1. NaOsF6 (space group R-3m): PBEsol unit cell volume (hexagonal axes, Z = 3) 335.8 Å³
2. O₈SnZr₃ (space group P4̄3m): r2SCAN+rVV10 cell volume V (12 atoms) 133.9 Å³, volume per atom 11.16 Å³